Computed values

| Compound | Symmetry | Case | Functional | Remark | Result | measured |
|---|---|---|---|---|---|---|
| NiRuSc₂ | #225 | neutral antisite Ni on the Ru sublattice (Ni_Ru), 32-atom simulation cell | LAK | - | density of states within about 0.4 eV of the Fermi level 0.466 states/eV per atom | - |
| HgAsP | R3m | - | WC | - | density of states within about 0.4 eV of the Fermi level 0.095 states/eV per atom | - |
| Al₂Co₄Nb₃Ni₂Ti | #8 | - | PBEsol | - | density of states within about 0.4 eV of the Fermi level 0.904 states/eV per atom; highest zone-centre vibration of the computed cell 411.4 cm⁻¹ | - |
| RuAgCuO4 | Imma | neutral Ag vacancy, 28-atom cell | PBEsol | - | density of states within about 0.4 eV of the Fermi level 0.592 states/eV per atom; net spin moment of the cell 0.001 μB; largest spin moment on one atom 0.001 μB; spin polarisation near the Fermi level -0.03 % | - |
| TaV2Si6 | C222 | neutral V vacancy, 36-atom cell | HSE06 | - | density of states within about 0.4 eV of the Fermi level 0.270 states/eV per atom | - |
| corundum-type titanium(III) oxide | #167 | Hf-on-Ti substitution (Hf_Ti), site fraction 1/16 | r2SCAN | doubtful: the average over energy may be far from the value at the Fermi level itself, and can even change the other way | density of states within about 0.4 eV of the Fermi level 0.546 states/eV per atom | - |
| CGe₆Si₆Sn | #1 | neutral Si vacancy defect (Vac_Si) (site 3 of 6), 28-atom simulation cell | AM05 | - | density of states within about 0.4 eV of the Fermi level 0.208 states/eV per atom | - |
| AuIn₃N₄Sr₄ | #107 | biaxial ε∥ = +1.5%, (001) plane | PBEsol | - | density of states within about 0.4 eV of the Fermi level 0.398 states/eV per atom; energy relative to the unstrained cell 3.319 meV/atom; mean in-plane stress, positive in tension 1.856 GPa | - |
| ZrCu2Zn | Fm-3m | - | LDA | - | density of states within about 0.4 eV of the Fermi level 0.383 states/eV per atom | - |
| MoO₄Y | #141 | - | LDA | - | density of states within about 0.4 eV of the Fermi level 0.598 states/eV per atom; spin polarisation near the Fermi level 40.49 %; largest spin moment on one atom 0.661 μB | - |
| HfNi₄Si₄Ti₂Zr | #8 | +2.4% uniaxial strain parallel to [100] | r2SCAN | - | density of states within about 0.4 eV of the Fermi level 0.595 states/eV per atom | - |
| S₄TaW | #187 | vanadium-on-W substitution, site fraction 1/4 | r2SCAN+D3(BJ) | - | density of states within about 0.4 eV of the Fermi level 0.439 states/eV per atom | - |
| Co₂Fe₄SiSn | #115 | - | r2SCAN | - | density of states within about 0.4 eV of the Fermi level 0.597 states/eV per atom; spin polarisation near the Fermi level -33.94 %; largest spin moment on one atom 2.888 μB | - |
| Ni₂Se₃ | #167 | - | r2SCAN | - | density of states within about 0.4 eV of the Fermi level 0.568 states/eV per atom | - |
| CuLa₂Mg₄Pt | #38 | neutral La vacancy defect (Vac_La) (next to 10 Mg and 3 Pt), 32-atom simulation cell | HSE06 | - | density of states within about 0.4 eV of the Fermi level 0.461 states/eV per atom | - |
| Cu₃Ni₃Pt₂ | #69 | - | BEEF-vdW | - | density of states within about 0.4 eV of the Fermi level 1.358 states/eV per atom; spin polarisation near the Fermi level -28.03 %; largest spin moment on one atom 0.528 μB; energy of mixing from PtNi3 and PtCu3 in the Pm-3m structure 41.73 meV/atom | - |
| CHf₂N | #160 | neutral antisite N on the C sublattice (N_C), 28-atom simulation cell | optB86b-vdW | - | density of states within about 0.4 eV of the Fermi level 0.324 states/eV per atom | - |
| Ir₃Zn | #187 | neutral Ir vacancy defect (Vac_Ir) (next to 9 Ir and 3 Zn), 36-atom simulation cell | r2SCAN | - | density of states within about 0.4 eV of the Fermi level 0.956 states/eV per atom | - |
| Sb₄SeTe₃Ti₄ | #5 | - | SCAN+rVV10 | - | density of states within about 0.4 eV of the Fermi level 0.287 states/eV per atom | - |
| Ga2Al3 | R-3m | Pb substituting for Al (next to 6 Al and 6 Ga), 1 in 21 | mBEEF | - | density of states within about 0.4 eV of the Fermi level 0.363 states/eV per atom | - |
| cubic zirconium carbide | - | - | PBEsol | - | density of states within about 0.4 eV of the Fermi level 0.159 states/eV per atom; shear modulus (Hill average) 170.5 GPa; Young's modulus (Hill average) 412.6 GPa; elastic constant C11 497.1 GPa; elastic constant C12 106.9 GPa; elastic constant C44 155.9 GPa | shear modulus = 172 GPa (single crystal, 298 K, carbon-deficient, C/Zr 0.94-0.89), Young's modulus = 390 GPa (cubic, 300 to 700 K), C11 = 472 GPa (cubic, single crystal, 298 K), C12 = 98.7 GPa (rock salt, single crystal), C44 = 159.3 GPa (rock salt, single crystal) |
| Mg₅Zn₃ | #12 | - | HSE06 | doubtful | density of states within about 0.4 eV of the Fermi level 0.281 states/eV per atom | - |
| Al₂CaLaSi₂ | #164 | neutral native Ca interstitial (Caᵢ), 24-atom simulation cell | vdW-DF-cx | - | density of states within about 0.4 eV of the Fermi level 0.401 states/eV per atom | - |
| Ga₂Ge₃Sn₃Ti₄ | #8 | - | PBEsol | - | density of states within about 0.4 eV of the Fermi level 0.404 states/eV per atom; energy of mixing from Ti2GaGe3 and Ti2GaSn3 in the Amm2 structure 42.96 meV/atom | - |
| Ca₂CuO₃ (dicalcium cuprate) | #71 | - | HISS | - | density of states within about 0.4 eV of the Fermi level 0.094 states/eV per atom | - |
| Mo₂S₃Se₃Ta | #8 | neutral antisite Ta on the Mo sublattice (Ta_Mo) (next to 1 S and 5 Se), 27-atom simulation cell | LDA | - | density of states within about 0.4 eV of the Fermi level 0.442 states/eV per atom | - |
| Ag₄Bi₃InSb₄ | #6 | cell parameters taken from Ag₄InSn₃Sb₄ | SG4 | - | density of states within about 0.4 eV of the Fermi level 0.408 states/eV per atom | - |
| Ge₂Rh₂U | #139 | - | PBEsol | - | density of states within about 0.4 eV of the Fermi level 1.598 states/eV per atom; largest spin moment on one atom 1.949 μB | - |
| Cu₂GaZr | #225 | - | HSE06 | - | density of states within about 0.4 eV of the Fermi level 0.246 states/eV per atom | - |
| FrPbSb | #12 | Sn-on-Sb substitution (Sn_Sb), site fraction 1/12 | HSE06 | - | density of states within about 0.4 eV of the Fermi level 0.169 states/eV per atom | - |
| Rh₅Sr₂Zn₅ | #47 | neutral Zn vacancy defect (Vac_Zn) (next to 4 Rh and 4 Zn), 24-atom simulation cell | SOGGA | - | density of states within about 0.4 eV of the Fermi level 0.744 states/eV per atom | - |
| Au₄Ba₂Ge₃Mg | #21 | - | HSE12 | - | density of states within about 0.4 eV of the Fermi level 0.331 states/eV per atom | - |